DFT results

Y8PtCu2 [C2/m] / r2SCAN meta-GGA / heat of formation -0.32 eV/atom
Gd2(CN2)NCl [#65] / r2SCAN meta-GGA / largest magnetic moment from the spin density integrated over an atomic sphere 6.84 μ_B
Fe2As [#129] / DFT-LDA (remark: in its own antiferromagnetic order) / net magnetization 0.00 μ_B/atom
Sm3Cu3Sb4 [#220] / r2SCAN meta-GGA / C11 154 GPa / C12 44.2 GPa / C44 54.2 GPa
Zr3Rh2In3 [#189] / r2SCAN meta-GGA / net magnetization 0.00 μ_B/atom
ScCo4Ge2 [#136] / r2SCAN meta-GGA / average on-site plus induced spin moment μs per Co 1.56 μ_B
Hf2N2Se [#194], Se self-interstitial / r2SCAN with HSE06 band edges (remark: further charges may be stable) / (0/2+) charge transition level above the VBM 0.66 eV / (0/2+) charge transition level below the CBM 0.81 eV
wurtzite AlN, Fe interstitial, in the growth regime where the defect forms most readily / r2SCAN with HSE06 band edges / energy of formation for net charge +3 with the electron chemical potential at the VBM 0.29 eV / energy of formation for net charge +2 with the electron chemical potential at the VBM 0.75 eV / energy of formation for net charge +1 with the electron chemical potential at the VBM 3.18 eV / energy of formation for net charge 0 with the electron chemical potential at the VBM 6.99 eV / energy of formation for net charge -1 with the electron chemical potential at the VBM 12.50 eV / energy of formation for net charge -2 with the electron chemical potential at the VBM 18.52 eV
ZnTe [#181] / DFT-LDA / lowest optical-branch frequency at the BZ center (negative for an imaginary mode) 35.74 cm-1
La5Ir3Ga2 [#199] / r2SCAN meta-GGA / C11 114 GPa / C12 60.6 GPa / C44 18.8 GPa
C3H8NNaO6S [P21/c] / HSE06 hybrid DFT / calculated energy gap 7.01 eV
high-temperature Y(BH4)3 / r2SCAN meta-GGA / heat of formation -0.34 eV/atom